Simulation summary

r2SCANh run on wurtzite LiF (P63mc) finished: magnetic moment = 0.00 μB/formula unit
HSE06+D3 run on β-Ag2HgI4 finished: magnetic moment per formula unit = 0.00 μB
PBEsol+SOC run on Ti4CoAg (P4/mmm) finished: net moment per formula unit = 0.38 μB
rev-vdW-DF2 run on AgAsSe2 (R-3m, No. 166) finished: total spin moment per formula unit = 0.00 μB
r2SCAN run on CaAu4In2 (Fmmm, No. 69) finished: magnetic moment per formula unit = 0.00 μB
r2SCAN run on CsPt4 (P63/mmc, No. 194) finished: magnetic moment = 0.00 μB/formula unit
r2SCAN run on BaCr3O6 (C2/m, No. 12) (remark: the magnetic order is undecided) finished: total magnetic moment = 0.00 μB/formula unit
r2SCAN+SOC run on TmAgTe2 (P-421m) (remark: other calculations of this phase find no net moment) finished: total spin moment = 1.77 μB per formula unit